We ran PBE on PbCrO3 [Pm-3m, no. 221] (remark: not the ground state) and found that its unit-cell volume is 58.41 Å³ and its number of atoms in the cell is 5.
When Ti2WAl [Fm-3m] is calculated with PET-OMAD-S (machine-learned potential), the unit-cell volume (Z = 4) is 248.1 Å³.
We ran HSE06 on Ca16N8BrF7 [P-1, no. 2] and found that its unit-cell volume (Z = 1) is 521.6 Å³.
We ran r²SCAN on LaBS3 [P2_1/m, no. 11] and found that its unit-cell volume is 219.9 Å³, its number of formula units Z is 2 and its volume per atom is 21.99 Å³.
We ran r²SCAN on Mg11Ni2Mn7Ge10O40 [R-3m, no. 166] and found that its unit-cell volume (hexagonal axes) is 2180 Å³ and its number of atoms in the cell is 210.
We ran r²SCAN on Gd4Au2O9 [Pbcn, no. 60] and found that its unit-cell volume is 826.8 Å³ and its number of formula units Z is 4.
When CsAsS3 [Immm, no. 71] is calculated with HSE06, the unit-cell volume is 686.8 Å³, the number of atoms in the cell is 20 and the volume per atom is 34.34 Å³.
We ran r2SCAN+rVV10 on BiInS4 [P2/m, no. 10] and found that its unit-cell volume is 139.9 Å³ and its number of formula units Z is 1.
When PdPt5Ge3 [Amm2, no. 38] is calculated with PBEsol, the unit-cell volume (Z = 2) is 272.7 Å³.
We ran r²SCAN on Ba2CaGeTe4 [P2/m, no. 10] and found that its unit-cell volume (Z = 1) is 292.7 Å³.
When Zr2MnIr2ZnAl2 [Fmm2] is calculated with GAM, the unit-cell volume (64 atoms) is 998.1 Å³.
We ran r2SCAN+rVV10 on SrEuGeSe4 [Ama2, no. 40] and found that its unit-cell volume (28 atoms) is 789.0 Å³.
When Hf4CN3 [Cmmm, no. 65] is calculated with PBE, the unit-cell volume is 191.6 Å³, the number of atoms in the cell is 16 and the volume per atom is 11.98 Å³.
When ZrS3 [P21/m] is calculated with CHGNet 0.3.0+D3(BJ) (machine-learned potential), the unit-cell volume is 159.9 Å³ and the number of atoms in the cell is 8.
We ran optB88-vdW on Cs2NaSbCl6 double perovskite and found that its unit-cell volume (40 atoms) is 1254 Å³.
When PdTaF6 [Fm-3m, no. 225] is calculated with PBEsol, the unit-cell volume (32 atoms) is 623.1 Å³.
We ran PET-MAD-S 1.6 (machine-learned potential) on Ti3Nb2 [I4/mmm, no. 139] and found that its unit-cell volume (10 atoms) is 175.0 Å³.
We ran r²SCAN on Fe2MnGa [P4/mmm, no. 123] and found that its unit-cell volume (Z = 1) is 50.44 Å³.
When Ba3Al2Si3 [R32, no. 155] is calculated with vdW-DF3-opt2, the unit-cell volume (hexagonal axes) is 731.3 Å³ and the number of formula units Z is 3.
When CoNi [R-3m, no. 166] is calculated with r²SCAN, the unit-cell volume (hexagonal axes) is 63.64 Å³, the number of formula units Z is 3 and the volume per atom is 10.61 Å³.
We ran r²SCAN on Pd6NiAl2 [Fmmm, no. 69] and found that its unit-cell volume (36 atoms) is 505.3 Å³ and its volume per atom is 14.04 Å³.
We ran r²SCAN on Cs3Tl5 [C2/c, no. 15] and found that its unit-cell volume is 1434 Å³ and its number of formula units Z is 4.
When SnSi3GeO9 [C2] is calculated with HSE06, the unit-cell volume (Z = 2) is 327.6 Å³.
When ZrTi2Nb6 [C2/m] is calculated with PBEsol, the unit-cell volume is 318.9 Å³ and the number of atoms in the cell is 18.